Simulation summary

Compound & Space group & Method & Result \\
\hline
CuSbSe & Pnma & vdW-DF-cx & unit cell volume 294.2 Å³; number of formula units Z 4 \\
AgYNa2I5Br & P1 & MACE-MPA-0 (machine-learned potential) & cell volume V (Z = 1) 399.3 Å³ \\
BiPdRb2As & Amm2 & GGA-PBE & unit cell volume (Z = 4) 718.6 Å³; volume per atom 35.93 Å³ \\
HfLiRbF6 & P312 & LAK & volume of the conventional unit cell (9 atoms) 149.4 Å³ \\
ZrLa2S5 & Pnma & r²SCAN & unit-cell volume 712.0 Å³; number of formula units Z 4 \\
ZnCuNiY & R3m & SOGGA11 & unit-cell volume (hexagonal axes) 222.4 Å³; number of atoms in the cell 12; volume per atom 18.53 Å³ \\
α-cristobalite GeO2 & - & SevenNet-l3i5+D3(BJ) (machine-learned potential) & volume of the conventional unit cell 175.0 Å³; number of formula units Z 4; volume per atom 14.58 Å³ \\
tetragonal AuCsI3 perovskite & - & HSE & cell volume (Z = 4) 893.0 Å³; volume per atom 44.65 Å³ \\
Zn4PtMg5 & P4/mmm & r²SCAN & volume of the unit cell (10 atoms) 169.4 Å³ \\
In2AgCa3 & P4/mmm & HSE & conventional cell volume 167.7 Å³; number of atoms in the cell 6 \\
Ca3Zn3Al & C2/m & r²SCAN & cell volume 678.4 Å³; number of formula units Z 4 \\
half-Heusler IrNbGe & - & LDA & conventional cell volume 209.2 Å³; number of atoms in the cell 12 \\
NbNaO3 & Amm2 & AM05 & unit cell volume (Z = 2) 124.5 Å³ \\
Tc2BaSb2 & I4/mmm & r2SCAN+rVV10 & volume of the unit cell (10 atoms) 253.6 Å³ \\
HgZnSe2 & R3m & PET-OMat-S (machine-learned potential) & volume of the conventional unit cell (hexagonal axes) 650.5 Å³; number of formula units Z 6 \\
KSbP2S6 & P21 & r2SCAN+rVV10 & unit cell volume 488.2 Å³; number of atoms in the cell 20 \\
TiZrGe & P-62m & r²SCAN & unit-cell volume 168.1 Å³; number of formula units Z 3 \\
InK3Br4 & I4/mmm & PET-OMAD-S (machine-learned potential) & conventional cell volume 556.6 Å³; number of atoms in the cell 16; volume per atom 34.78 Å³ \\
Cd3MgTe4 & P-4m2 & r²SCAN & unit cell volume 278.9 Å³; number of formula units Z 1; volume per atom 34.86 Å³ \\
Ag2CdPd4 & Immm & SevenNet-0 (machine-learned potential) & unit cell volume 234.6 Å³; number of atoms in the cell 14 \\
K2Ba6Pt3 & P-3m1 & r2SCAN+rVV10 & unit-cell volume 543.0 Å³; number of atoms in the cell 11 \\
defect chalcopyrite Ga2HgSe4 & - & r²SCAN & unit cell volume (14 atoms) 366.3 Å³ \\
Hf2TaC3 & Immm & r²SCAN & unit cell volume (12 atoms) 143.5 Å³ \\
1T-TaTe2 & P-3m1 & BEEF-vdW & unit cell volume (Z = 1) 86.11 Å³; volume per atom 28.70 Å³ \\